Calculated properties

r2SCAN shifted to the HSE06 gap gives NaLi2VS4 (space group I-42m) a refractive index extrapolated to infinite wavelength of 2.30, an ε_inf of 5.27, a refractive index at a wavelength of 589 nm of 2.57, a zero-frequency electronic birefringence Δn(0) of 0.016, an optical birefringence at 589 nm of 0.036 and a direct optical absorption onset E_onset at 1 μm⁻¹ of 2.70 eV.